DFT results

Crystal  Symmetry  Method  Remark  Result
ScSeF  P63mc, #186  PBEsol  -  unit-cell volume 103.5 Å³; number of formula units Z 2
GaCrV2O6  R3, #146  PBEsol  -  cell volume V (hexagonal axes, 30 atoms) 289.8 Å³
Sr2CoWO6  P21/c  r²SCAN+U  -  cell volume 250.0 Å³; number of atoms in the cell 20
GaScCO  R-3m, #166  MACE-MPA-0 (machine-learned potential)  -  volume of the unit cell (hexagonal axes, 24 atoms) 287.8 Å³
ZrSeTe  P-3m1  rev-vdW-DF2  -  conventional cell volume (6 atoms) 166.0 Å³; volume per atom 27.67 Å³
SrCoO6At  P312  r²SCAN  -  unit-cell volume (9 atoms) 125.3 Å³; volume per atom 13.93 Å³
GaCoMo4Se5S3  Cm, #8  r²SCAN  -  cell volume V (28 atoms) 539.4 Å³
MoW2Ta2N5  P3m1, #156  PET-MAD-S 1.6 (machine-learned potential)  -  volume of the conventional unit cell (10 atoms) 103.9 Å³; volume per atom 10.39 Å³
AuCu2Y2Ca  I4mm, #107  MACE-MPA-0 (machine-learned potential)  -  unit-cell volume (24 atoms) 543.0 Å³
Ga2AuAgSe8  P-1, #2  MACE-MPA-0 (machine-learned potential)  -  unit-cell volume (12 atoms) 285.1 Å³
C4H5AsO4S  P-1, #2  rVV10  -  volume of the conventional unit cell 357.4 Å³; number of atoms in the cell 30
Mg3AgSe4  I-42m, #121  r²SCAN+rVV10  -  volume of the conventional unit cell 417.0 Å³; number of atoms in the cell 16; volume per atom 26.06 Å³
Al6Au2Pd  Immm, #71  r²SCAN+SOC  -  unit cell volume 318.8 Å³; number of atoms in the cell 18
Pt5Se6Te4  P3m1, #156  HSE06+D3(BJ)  -  cell volume V 307.9 Å³; number of atoms in the cell 15; volume per atom 20.53 Å³
Al2AgCo  P4mm, #99  PBEsol  -  cell volume V 56.46 Å³; number of atoms in the cell 4; volume per atom 14.11 Å³
AgGa2AsSe2  I-4m2  r²SCAN  -  volume of the conventional unit cell (12 atoms) 290.6 Å³; volume per atom 24.22 Å³
PbFe2Nd2  P4/mbm, #127  PBE  -  volume of the conventional unit cell 232.2 Å³; number of formula units Z 2
Al2MgCGe  P3m1, #156  PBE  -  unit-cell volume 78.45 Å³; number of formula units Z 1
Cr5SiB2  I4/mcm, #140  r²SCAN  -  unit cell volume 334.1 Å³; number of formula units Z 4
Sn3SrCs4Se9  R3, #146  r²SCAN+rVV10  -  unit cell volume (hexagonal axes) 1780 Å³; number of atoms in the cell 51
Pd4Fe3Si  I4/mmm, #139  PBEsol  not the ground state  cell volume V 210.7 Å³; number of atoms in the cell 16
LuRbS2  P63/mmc, #194  LDA  -  volume of the unit cell 195.0 Å³; number of atoms in the cell 8
SnHfO4  P-4m2, #115  PBE  -  conventional cell volume 70.21 Å³; number of atoms in the cell 6
ZnSnSeTe  P63mc, #186  rev-vdW-DF2  -  unit cell volume (Z = 2) 241.9 Å³
PtMnBr6  R-3, #148  HSE06  -  unit cell volume (hexagonal axes, Z = 3) 645.3 Å³; volume per atom 26.89 Å³
AlGa2As3  I-4m2, #119  LDA  -  volume of the unit cell (12 atoms) 265.9 Å³
Zn4H2SCl4  Cmc21, #36  HSE06  -  unit cell volume (Z = 4) 1073 Å³; volume per atom 24.39 Å³
Ga3Pb5F19  I4cm, #108  r²SCAN  -  conventional cell volume 1563 Å³; number of formula units Z 4; volume per atom 14.47 Å³
SnCaO2  P4mm, #99  PBE+D3(BJ)  -  unit-cell volume 68.52 Å³; number of atoms in the cell 4
Sn3Cu2Ni6Pd  P-3m1, #164  PBE  -  volume of the conventional unit cell 164.6 Å³; number of atoms in the cell 12
TbTiVN4  P-1  r²SCAN+rVV10  -  unit cell volume (28 atoms) 378.6 Å³
Th5Si4Te3  R3m, #160  r²SCAN  -  volume of the unit cell (hexagonal axes) 952.2 Å³; number of atoms in the cell 36; volume per atom 26.45 Å³